DFT results

Task: estimate the r2SCAN+rVV10 with HSE06 band edges result for antimonene on SnS.
Answer: CBO (antimonene relative to SnS) -0.415 eV

Task: estimate the r2SCAN+rVV10 with HSE06 band edges result for CdCl2/WSi2N4 bilayer.
Answer: CBO (CdCl2 relative to WSi2N4) -0.633 eV

Task: estimate the r2SCAN+rVV10 with HSE06 band edges result for BiOCl on PtSe2.
Answer: CBO (BiOCl relative to PtSe2) -0.564 eV

Task: estimate the r2SCAN+rVV10 with HSE06 band edges result for Ca(OH)2 on MoSi2N4.
Answer: CBO (Ca(OH)2 relative to MoSi2N4) 2.63 eV

Task: estimate the r2SCAN+rVV10 with HSE06 band edges result for SnS2 on GeSe (remark: unreliable, as it has next to no gap).
Answer: CBO (SnS2 relative to GeSe) -1.29 eV

Task: estimate the r2SCAN+rVV10 with HSE06 band edges result for HfSe2/HfSeS bilayer.
Answer: CBO (HfSe2 relative to HfSeS) -0.019 eV

Q: What does r2SCAN+rVV10 with HSE06 band edges give for WSeS/Mo0.75W0.25Se2 bilayer?
A: The CBO (WSeS relative to Mo0.75W0.25Se2) is -0.230 eV.

Q: What does r2SCAN+rVV10 with HSE06 band edges give for WSSe on MoSSe?
A: The CBO (WSSe relative to MoSSe) is 0.321 eV.

Q: What does r2SCAN+rVV10 with HSE06 band edges give for PtTeS/In2Se3-tet bilayer (remark: unreliable, as it has next to no gap)?
A: The CBO (PtTeS relative to In2Se3-tet) is -1.09 eV.